WMo$_{2}$Te$_{6}$ (space group P3m1); r2SCAN meta-GGA (remark: signs depend on the cell's orientation); NLO coefficient d22 -6.90 pm/V; NLO coefficient d33 -3.75 pm/V; NLO coefficient d31 1.10 pm/V
BiGaO$_{2}$S (space group P4mm); r2SCAN meta-GGA (remark: signs depend on the cell's orientation); NLO coefficient d31 -15.9 pm/V; NLO coefficient d33 5.03 pm/V
Na5Y4Si4O16F (space group I-4); r2SCAN meta-GGA (remark: signs depend on the cell's orientation); NLO coefficient d31 -0.13 pm/V; NLO coefficient d14 -0.02 pm/V
La$_{4}$Zr$_{3}$O$_{12}$ (space group P1); r2SCAN meta-GGA (remark: signs depend on the cell's orientation); NLO coefficient d14 0.35 pm/V; NLO coefficient d23 0.34 pm/V; NLO coefficient d13 0.10 pm/V; NLO coefficient d32 -0.04 pm/V
Ca2InGaS5 (space group Cmc21); r2SCAN meta-GGA (remark: signs depend on the cell's orientation); NLO coefficient d31 -7.58 pm/V; NLO coefficient d33 -3.14 pm/V; NLO coefficient d32 1.68 pm/V
Ag2WSe4 (space group I-42m); r2SCAN meta-GGA (remark: signs depend on the cell's orientation); NLO coefficient d14 43.5 pm/V
BaGaF5 (space group P212121); r2SCAN meta-GGA (remark: signs depend on the cell's orientation); NLO coefficient d14 0.10 pm/V
LaIn(AsO$_{4}$)$_{2}$ (space group I$\bar{4}$); r2SCAN meta-GGA (remark: signs depend on the cell's orientation); NLO coefficient d31 -0.35 pm/V; NLO coefficient d14 -0.19 pm/V
Ba$_{5}$HfN$_{4}$F$_{2}$ (space group Amm2); r2SCAN meta-GGA (remark: signs depend on the cell's orientation); NLO coefficient d32 -46.1 pm/V; NLO coefficient d31 23.2 pm/V; NLO coefficient d33 1.93 pm/V